Computed values

compound & system & theory & binding energy of the two layers [J/m²] \\
\hline
SnAt2 & 2D sheet, bilayer, 180° twist, At on top of At & r2SCAN+rVV10 & 0.130 \\